Compound & Space group & System & Functional & Remark & E_surf [J/m2] \\
\hline
(021) BaAg3Al5 surface & Cmcm, #63 & - & DFT-r2SCAN & - & 1.0 \\
(10-10) Sc3O surface & R-3c, #167 & 4.8 Å thin film & SG4 & doubtful: it includes the strain energy of another functional's geometry & 1.4 \\
(010) BaCaMgAs2 surface & Cmc21, #36 & - & r2SCAN+rVV10 & - & 0.8 \\
(001) Zr10Ru3N6 surface & I4/mmm, #139 & - & DFT-r2SCAN & - & 1.4 \\
(110) BaSr4Ca8 surface & C2/m, #12 & 15.5 Å thin film & HSE12 & doubtful: it includes the strain energy of another functional's geometry & 0.5 \\
(100) Ti5Cu surface & Cmmm, #65 & 4.0 Å thin film & DFT-HSE06 & doubtful: it includes the strain energy of another functional's geometry & 1.7 \\
LiGaSn2N4 & I-42m & (103) surface & DFT-r2SCAN & - & 1.9 \\
(211) CaO3 surface & Aea2, #41 & - & r2SCAN+rVV10 & may be polar & 1.2 \\
(201) Y3ZrN4 surface & Cmmm, #65 & - & DFT-r2SCAN & - & 1.2 \\
(212) NaIn2Ga surface & P4/mmm, #123 & - & r2SCAN+rVV10 & - & 0.5 \\
Sc2Mn3Cu9As7 & P-6 & (12-30) surface & DFT-r2SCAN & - & 1.0 \\
(100) Li2CaMgAl2N4 surface & P-1, #2 & - & DFT-r2SCAN & - & 1.4 \\
(110) NaBa3Ti5Ta3O21 surface & Cmc21, #36 & - & DFT-r2SCAN & - & 1.0 \\
(110) LaYRhCu surface & F-43m, #216 & 12.3 Å thin film & DFT-r2SCAN & - & 0.9 \\
(015) BiCuTe2 surface & Pnma, #62 & - & r2SCAN+rVV10 & - & 0.4 \\
(11-20) CdInSbSe surface & R3m, #160 & 13.4 Å thin film & DFT-PBEsol & - & 0.3 \\